Mg<sub>2</sub>IrH<sub>5</sub> (P4/nmm)
functional: r2SCAN
mass density: 5.63 g/cm³
energy relative to competing phases: -20 meV atom⁻¹
atomization energy per atom: 3.21 eV/atom

germanium arsenide (GeAs) (C2)
functional: r2SCAN+D4
mass density: 5.28 g/cm³
energy relative to competing phases: 117 meV atom⁻¹
DOS(E<sub>F</sub>): 0.27 per eV per atom
lab value: GeAs (tetragonal high-pressure phase (distorted NaCl), quenched, I4mm): density = 6.1 g/cm³ (X-ray density)

Li<sub>2</sub>Ga<sub>3</sub>SbO<sub>8</sub> (R-3m)
functional: r2SCAN
mass density: 5.33 g/cm³
energy relative to competing phases: 20 meV atom⁻¹
atomization energy per atom: 4.67 eV/atom

Ni<sub>7</sub>As (Fm-3m)
functional: PBE
mass density: 8.99 g/cm³
energy relative to competing phases: 31 meV atom⁻¹
atomization energy per atom: 4.60 eV/atom
DOS(E<sub>F</sub>): 1.56 per eV per atom